Task: estimate the r²SCAN result for orthorhombic MgP6N12H4 (#64).
Answer: highest phonon frequency 3413 cm-1, highest longitudinal phonon frequency at gamma 3395 cm-1, mean phonon frequency 804 cm-1, Debye temperature of the mean phonon frequency 1543 K, widest phonon gap 1981 cm-1 and zero point energy 149.6 meV/atom

Q: What does r²SCAN give for a (10-2) slab of monoclinic calcium niobium oxide Ca3NbO6 (#14) (outermost layer half a plane of Ca, subsurface O)?
A: The work function is 4.32 eV.

Task: estimate the r²SCAN+rVV10 result for Im-3m Nb(110) on P31c Si3N4(10-10).
Answer: shortest distance across 2.15 Å and interface dipole -1.16 eV

Task: estimate the r²SCAN result for tetragonal scandium cobalt germanide ScCo4Ge6 (#121).
Answer: mean Bader basin volume (Sc) 11.2 Å³, mean Bader basin volume (Co) 12.4 Å³ and mean Bader basin volume (Ge) 16.6 Å³

Q: What does BEEF-vdW give for a (010) slab of monoclinic lanthanum gold silicide La3Au2Si4 (#12) (4.2 Å slab) (remark: doubtful: it includes the strain energy of another functional's geometry)?
A: The surface energy is 1.12 J/m².

Q: What does r²SCAN+rVV10 give for PbZnInCl5 (C2/c)?
A: The formation energy is -1.28 eV per atom.

Q: What does r²SCAN+U shifted to the HSE06 gap give for orthorhombic MgFe2O4 (magnesium ferrite) (#63)?
A: The calculated onset above band gap is 0.53 eV, the onset of direct absorption at 10 per μm is 3.33 eV, the direct absorption at 589 nm is 0.00 per μm and the efficiency of an ideal solar cell 0.5 μm thick by direct absorption is 3.7 %.

Q: What does r²SCAN give for monoclinic magnesium phosphide Mg5P8 (#12)?
A: The elastic constant (C46) is 1.8 GPa.

Q: What does WC give for a (010) slab of orthorhombic ordered Mg0.5Cd0.5S (#59) (13.2 Å slab) (remark: doubtful: it includes the strain energy of another functional's geometry)?
A: The surface energy is 0.52 J/m².

Q: What does r²SCAN give for tetragonal scandium magnesium tin carbide ScMg2SnC (#123)?
A: The colour CIELAB (L*) is 70, the colour CIELAB (a*) is 5, the colour CIELAB (b*) is 0.00 and the colour CIELAB (C*) is 5.

Task: estimate the r²SCAN with HSE06 band edges result for O on F's site in SrZnF4 (I41/a).
Answer: unpaired electrons (charge +2) 1, unpaired electrons (charge +1) 2, unpaired electrons (charge 0) 1 and unpaired electrons (charge -1) 0.00

Task: estimate the r²SCAN+rVV10 result for the GaAs(111)B (F-43m)/AlP(111)A (F-43m) heterojunction, fit 3 (remark: not checked against measurements).
Answer: valence offset (film less substrate) 1.14 eV

Task: estimate the r²SCAN+rVV10 shifted to the HSE06 gap result for orthorhombic C11H10Cl2N4OZn (#43).
Answer: onset of direct absorption at 1 per μm 4.46 eV, calculated onset above band gap 0.00 eV, onset of direct absorption at 10 per μm 4.53 eV, direct absorption at 589 nm 0.00 per μm and efficiency of an ideal solar cell 0.5 μm thick by direct absorption 0.0 %

Task: estimate the r²SCAN with HSE06 band edges result for V_S in tetragonal Ag2BeGeS4 (#82).
Answer: zero phonon line (electron capture at charge +2) 1.76 eV, relaxation energy (electron capture at charge +2) 0.67 eV, mean phonon energy (electron capture at charge +2) 31 meV, lower bound on the Huang Rhys factor (electron capture at charge +2) 21.5, classical barrier to nonradiative capture (electron capture at charge +2) 0.44 eV and emission peak if radiative (electron capture at charge +2) 1.09 eV

Task: estimate the GGA-PBEsol result for tetragonal Ca-Ag-Al compound Ca5Ag4Al (#123).
Answer: lowest optical phonon at the zone centre (negative if imaginary) 44.06 cm⁻¹

Task: estimate the r²SCAN result for monoclinic scandium nickel indium silicide Sc4Ni2InSi4 (#12).
Answer: volume 16.5 Å³ per atom